formula  symmetry  system  theory  result
Ti3P-type Ta3Si  -  hydrogen interstitial (H_{i})  r²SCAN  binding energy (BE) of one additional H atom 0.41 eV; volume occupied by a single inserted H atom 2.2 Å3; Δμ_tot of the cell upon incorporation of a single H atom 0.00 Bohr magnetons
cubic TiCu4S4  P-43m, #215  -  HSE  theoretical E_g 2.52 eV
hexagonal Sc2Y3Sb3  P63/mcm, #193  -  r²SCAN+rVV10  density of states at the Fermi energy 0.58 per eV per atom
hexagonal InPd2CoSb  P-6m2, #187  -  GGA-PBEsol  E_form -0.29 eV per atom
orthorhombic Pd3RuAs2  Ibam, #72  -  r²SCAN  elastic stiffness C44 6.9 GPa; elastic stiffness C55 30.0 GPa; elastic stiffness C66 18.5 GPa
monoclinic CaB12H12  C2/c, #15  -  r²SCAN  vibrational free energy at 50 K 189 meV per atom; vibrational free energy at 100 K 189 meV per atom; vibrational free energy at 200 K 185 meV per atom; vibrational free energy at 298 K 180 meV per atom; vibrational free energy at 600 K 144 meV per atom; vibrational free energy at 1000 K 57 meV per atom
NaCa2IO6  P21/c  -  r²SCAN  ν of the strongest IR band 443 cm-1; IR intensity of the most intense mode 715 km/mol; total infrared intensity 5305 km/mol; maximum polar LO phonon wavenumber 756 cm-1
beta-PbO2  P42/mnm, #136  -  r²SCAN  electric field gradient V_zz at Pb 12.6 ×10²¹ V/m²; quadrupole asymmetry parameter for lead 0.68; electric field gradient V_zz at O -12.8 ×10²¹ V/m²; quadrupole asymmetry parameter for oxygen 0.18; O NQCC (absolute value) 7.91 MHz; highest pure quadrupole resonance frequency of oxygen 2.36 MHz
CaY2S4  Pnma  -  r²SCAN  maximum polar LO phonon wavenumber 353 cm-1
monoclinic AuAgCl4  C2/c, #15  fluorine at the chlorine position (FCl), site 8f at 0.12 0.02 0.41  r²SCAN+rVV10 with HSE06 band edges  emission linewidth at 300 K for electron capture by the +1 charge state 0.32 eV
Na3LiP2O7  C2221  -  r²SCAN  rms displacement of P along the a axis at 298 K 0.088 Å; root mean square displacement (RMSD) of P along the crystallographic b axis at 298 K 0.089 Å; root mean square atomic displacement (P, ∥ c, 298 K) 0.083 Å; rms displacement of O along the a axis at 298 K 0.118 Å; root mean square displacement (RMSD) of O along the crystallographic b axis at 298 K 0.121 Å; root mean square atomic displacement (O, ∥ c, 298 K) 0.115 Å
monoclinic CoCaBaN2  C2/m, #12  -  r²SCAN and HSE06  electronic dielectric constant 6.64; ionic contribution to the dielectric constant 12.7; RI 2.58; birefringence magnitude 0.551; reflectivity below the band gap 0.194; electronic polarisability 14.9 Å³ per formula unit